Computed values

formula & symmetry & functional & result \\
\hline
ordered Ta$_{0.5}$Nb$_{0.5}$C & P4/mmm & DFT-r2SCAN & Drude plasma frequency 7.9 eV; rms electron speed at E$_{F}$ 0.91 ×10⁶ m/s; ħω_ln 23 meV; λ-weighted rms phonon frequency √⟨ω²⟩ 36 meV; λ⟨(ħω)²⟩ 1300 meV²; energy below which phonons contribute 50% of the EPC constant λ 18 meV \\
Zr3PtCu2Al3 & P-62m & PBEsol+SOC & a-axis plasma energy 2.1 eV; ω$_{p}$ (E ∥ c) 2.7 eV \\
Zn$_{2}$Pt$_{2}$La & I4/mmm & PBEsol+SOC & Drude plasma frequency 4.7 eV; rms electron speed at E$_{F}$ 0.62 ×10⁶ m/s; total DOS at the Fermi level (both spins) 0.42 per eV per atom; λ$_{ep}$ 0.50; electron–phonon transport coupling constant λ$_{tr}$ 0.48; phonon energy ħω where cumulative λ$_{tr}$(ω) reaches λ$_{tr}$/2 6.5 meV \\
LaMgSi2 & I41/amd & DFT-r2SCAN & Drude plasma frequency 3.1 eV; rms electron speed at E$_{F}$ 0.63 ×10⁶ m/s; total DOS at the Fermi level (both spins) 0.20 per eV per atom; λ$_{ep}$ 0.25; electron–phonon transport coupling constant λ$_{tr}$ 0.25; phonon energy ħω where cumulative λ$_{tr}$(ω) reaches λ$_{tr}$/2 21 meV \\